With r2SCAN, we obtain for monoclinic K$_3$LiNa$_2$O$_6$Te (space group Cc) a P$_s$ of 12.1 μC/cm², a switching energy barrier ΔE (upper limit) of 1.9 meV per atom, a polar double-well depth (upper bound) of 1.9 meV per atom, an ideal polarisation reversal field (upper limit) of 4.4 MV/cm and an E$_{nonpolar}$ − E$_{polar}$ of 1.9 meV per atom.
With r2SCAN+U, we obtain for Sc2AlCrO6 (space group R3) a P$_s$ of 82.6 μC/cm², a switching energy barrier ΔE (upper limit) of 79.0 meV per atom, a polar double-well depth (upper bound) of 39.6 meV per atom, an ideal polarisation reversal field (upper limit) of 47.1 MV/cm and an E$_{nonpolar}$ − E$_{polar}$ of 39.6 meV per atom.
Calculations on monoclinic MgO$_8$V$_4$ (space group Pm) with r2SCAN+U yield a P$_s$ of 30.5 μC/cm² and a switching energy barrier ΔE (upper limit) of 39.3 meV per atom.
Calculations on tetragonal tungsten oxytetrafluoride (WOF$_4$) (space group I4) with r2SCAN+rVV10 yield a P$_s$ of 54.2 μC/cm², a switching energy barrier ΔE (upper limit) of 37.2 meV per atom, a polar double-well depth (upper bound) of 37.2 meV per atom, an ideal polarisation reversal field (upper limit) of 13.4 MV/cm and an E$_{nonpolar}$ − E$_{polar}$ of 37.2 meV per atom.
Calculations on rhombohedral bismuth scandate (BiScO$_3$) (space group R3c) with r2SCAN yield a P$_s$ of 108 μC/cm², a switching energy barrier ΔE (upper limit) of 86.2 meV per atom, a polar double-well depth (upper bound) of 86.2 meV per atom, an ideal polarisation reversal field (upper limit) of 13.8 MV/cm and an E$_{nonpolar}$ − E$_{polar}$ of 86.2 meV per atom.
With r2SCAN+rVV10, we obtain for orthorhombic ordered Mg$_{0.5}$Cd$_{0.5}$Se (space group Pmc2$_1$) a P$_s$ of 50.1 μC/cm², a switching energy barrier ΔE (upper limit) of 75.1 meV per atom, a polar double-well depth (upper bound) of 75.1 meV per atom, an ideal polarisation reversal field (upper limit) of 24.6 MV/cm and an E$_{nonpolar}$ − E$_{polar}$ of 75.1 meV per atom.